DFT results

## ZrNbSnC (P-3m1)
r2SCAN results
real part of the dielectric function at 633 nm: 2.5
absorptive part ε2 of the complex permittivity for 633 nm light: 17

## In2O3(110) (bixbyite type) covered by Cu(111)
r2SCAN+rVV10 results
interfacial distance: 1.87 angstrom

## Ni3SmB2 (P6/mmm)
rMS-RPBEl results
density of states N(E) averaged over approximately EF ± 0.2 eV: 1.167 states/eV per atom
spin polarisation of the electronic states near the Fermi level: 60.58 %
maximum local spin moment: 5.388 μB

## InSb (indium antimonide) (Pmna), +3% [001] uniaxial strain, lateral dimensions fixed
r2SCAN results
mean distance to the closest neighbouring atom: 3.035 angstrom
shortest Sb–neighbor distance in the first coordination shell: 3.031 angstrom
largest Sb–ligand distance in the first coordination shell: 3.254 angstrom